Calculated properties

Formula; Space group; Theory; Remark; Result
NiBa₂TlO₅; #74; r2SCAN+U; -; volume of the conventional unit cell (36 atoms) 588.6 Å³
Sn₁₀Eu₇Li₈; #65; PBE+U; -; "volume of the conventional unit cell (50 atoms) 1356 Å³; volume per atom 27.12 Å³"
RhLiRb₂Br₆; #164; PET-MAD-S 1.6 (machine-learned potential); -; volume of the conventional unit cell (Z = 1) 299.5 Å³
GaY₄PS₂; #10; PBEsol; -; volume of the conventional unit cell (Z = 1) 174.8 Å³
ZnNb₆Ta; #200; r2SCAN; -; "volume of the conventional unit cell 141.9 Å³; number of atoms in the cell 8; volume per atom 17.74 Å³"
WTa₂Si₆; #21; HSE06; -; "volume of the conventional unit cell 252.3 Å³; number of formula units Z 2; volume per atom 14.01 Å³"
ordered AlP₀.₅As₀.₅; #166; LDA; -; "volume of the conventional unit cell (hexagonal axes) 201.3 Å³; number of atoms in the cell 12"
Rh₃FeCa₂; #166; PBEsol; not the ground state; "volume of the conventional unit cell (hexagonal axes) 305.1 Å³; number of atoms in the cell 18"
gamma′-Co₃Nb; -; r2SCAN; -; "volume of the conventional unit cell 46.68 Å³; number of atoms in the cell 4; volume per atom 11.67 Å³"
Mg9Te2Se5S2; Pmn21; r2SCAN; -; "volume of the conventional unit cell 968.4 Å³; number of formula units Z 2"
wolframite InTaO4; P2/c; r2SCAN+U; -; "volume of the conventional unit cell 145.1 Å³; number of formula units Z 2"
CoCu₇SrBa₇O₂₄; #160; r2SCAN; -; "volume of the conventional unit cell (hexagonal axes) 1459 Å³; number of formula units Z 3"
wurtzite ZnS; -; BLYP; -; "volume of the conventional unit cell 85.20 Å³; number of formula units Z 2"
AuSbTe3; R3m; optB86b-vdW; -; "volume of the conventional unit cell (hexagonal axes) 423.2 Å³; number of formula units Z 3; volume per atom 28.21 Å³"
AlInPSb; #156; PBE+D3; -; "volume of the conventional unit cell 110.4 Å³; number of formula units Z 1; volume per atom 27.59 Å³"
HfGeSi₂O₈; #156; PBEsol; -; "volume of the conventional unit cell 246.6 Å³; number of formula units Z 1"
Sn₃Tl₂Te₄; #12; r2SCAN+rVV10; -; volume of the conventional unit cell (18 atoms) 615.8 Å³
MnKHTe; #156; r2SCAN+rVV10; -; "volume of the conventional unit cell 102.7 Å³; number of atoms in the cell 4; volume per atom 25.68 Å³"
MoNb₇; #123; LDA; -; "volume of the conventional unit cell 134.4 Å³; number of formula units Z 1; volume per atom 16.80 Å³"
VCsCl₆; #216; r2SCAN+SOC; -; "volume of the conventional unit cell (32 atoms) 1055 Å³; volume per atom 32.98 Å³"
Ir7In; Fm-3m; r2SCAN; -; volume of the conventional unit cell (32 atoms) 472.0 Å³
YCsS₂; #194; r2SCAN; -; volume of the conventional unit cell (Z = 2) 232.8 Å³
Sc₄N₂O₃; #12; PBEsol; -; volume of the conventional unit cell (18 atoms) 219.3 Å³
NiCo₂Ru₃; #65; PET-OMat-S (machine-learned potential); -; "volume of the conventional unit cell 147.1 Å³; number of formula units Z 2"
MgSrBr₄; #123; PBEsol; -; "volume of the conventional unit cell (Z = 1) 176.9 Å³; volume per atom 29.48 Å³"
HgPbAsBr; #160; PET-OMAD-S (machine-learned potential); -; "volume of the conventional unit cell (hexagonal axes) 421.7 Å³; number of atoms in the cell 12"
Ca2CuFeO3Se; P4/nmm; PET-OMat-S (machine-learned potential); -; volume of the conventional unit cell (Z = 2) 234.4 Å³
ZnTiF6; Fm-3m; SevenNet-0+D3(BJ) (machine-learned potential); -; volume of the conventional unit cell (32 atoms) 480.8 Å³
GdCuGe; P63/mmc; PET-OMat-S (machine-learned potential); -; "volume of the conventional unit cell 118.5 Å³; number of atoms in the cell 6"
thenardite-type Ag₂SO₄; -; revTPSS; -; "volume of the conventional unit cell 772.2 Å³; number of formula units Z 8"
CaOF; #12; SevenNet-0 (machine-learned potential); -; "volume of the conventional unit cell 161.3 Å³; number of atoms in the cell 12"
TlSe-type TlInTe2; I4/mcm; PET-OMAD-S (machine-learned potential); -; "volume of the conventional unit cell (Z = 4) 504.6 Å³; volume per atom 31.54 Å³"